Compound  Symmetry  Theory  Result
mixed-valence perovskite CsAuCl3  -  PBE  unit-cell volume 658.9 Å³; number of formula units Z 4
In2GaAl2N5  R3m  PET-OMat-S (machine-learned potential)  unit-cell volume (hexagonal axes) 388.5 Å³; number of formula units Z 3
Sc2InN3  P-3m1  PET-OMat-S+D3(BJ) (machine-learned potential)  unit-cell volume 70.27 Å³; number of atoms in the cell 6
orthorhombic zinc gold oxide ZnAu2O4  Fddd, #70  r²SCAN  unit-cell volume 766.1 Å³; number of atoms in the cell 56
NbPd6Sb  P4/mmm  optB88-vdW  unit-cell volume 129.7 Å³; number of atoms in the cell 8
orthorhombic potassium sodium gallium phosphide K2NaGaP2  Ibam, #72  r²SCAN  unit-cell volume (Z = 4) 608.6 Å³; volume per atom 25.36 Å³
ErAgSn2  P4/mmm  r2SCAN+rVV10  unit-cell volume 90.32 Å³; number of atoms in the cell 4; volume per atom 22.58 Å³
tetragonal Ge1 Mg1 S2  P4/mmm, #123  SCAN+rVV10  unit-cell volume 73.76 Å³; number of formula units Z 1; volume per atom 18.44 Å³
tetragonal Ni2TaAl intermetallic  P4/mmm, #123  mBEEF  unit-cell volume (Z = 1) 50.46 Å³; volume per atom 12.61 Å³
monoclinic hafnium molybdenum silicide Hf3MoSi2  P2/m, #10  MACE-MPA-0 (machine-learned potential)  unit-cell volume (6 atoms) 103.8 Å³
monoclinic Cs2 P4 S11  C2, #5  r2SCAN+rVV10  unit-cell volume (34 atoms) 897.9 Å³
monoclinic C3 Si2 Zr1  Cm, #8  MACE-MPA-0 (machine-learned potential)  unit-cell volume 144.3 Å³; number of formula units Z 2
AgScS2  R-3m  r²SCAN  unit-cell volume (hexagonal axes) 233.3 Å³; number of formula units Z 3; volume per atom 19.44 Å³
ZnHgSeTe  R3m  rSCAN  unit-cell volume (hexagonal axes) 348.1 Å³; number of formula units Z 3
orthorhombic barium copper scandium oxide Ba4Cu2Sc2O9  Fmmm, #69  r²SCAN  unit-cell volume (68 atoms) 1089 Å³
monoclinic C3 Hf4 N3 Y2  P2/m, #10  r²SCAN  unit-cell volume 155.5 Å³; number of formula units Z 1; volume per atom 12.96 Å³
CaBi2ZrO6  R-3  SCAN+rVV10  unit-cell volume (hexagonal axes, 30 atoms) 453.7 Å³
cubic silver telluride AgTe  Fm-3m, #225  MACE-MPA-0 (machine-learned potential)  unit-cell volume (8 atoms) 201.6 Å³
triclinic C14H13N3O2S  P-1, #2  r2SCAN+rVV10  unit-cell volume 621.1 Å³; number of formula units Z 2
orthorhombic calcium ruthenium nitride CaRuN3  Cmcm, #63  PET-OMat-S (machine-learned potential)  unit-cell volume (20 atoms) 275.8 Å³; volume per atom 13.79 Å³
orthorhombic tungsten manganese iron germanide WMnFe3Ge  Amm2, #38  r2SCAN+rVV10  unit-cell volume 308.6 Å³; number of formula units Z 4
trigonal zinc beryllium selenide Zn2BeSe3  P31, #144  r2SCAN+rVV10  unit-cell volume 369.7 Å³; number of formula units Z 3
monoclinic Cd2 Ga8 S1 Sb8 Te1  Pm, #6  r²SCAN  unit-cell volume (20 atoms) 580.8 Å³
corundum-type In2O3  R-3c  MACE-MPA-0 (machine-learned potential)  unit-cell volume (hexagonal axes, Z = 6) 397.1 Å³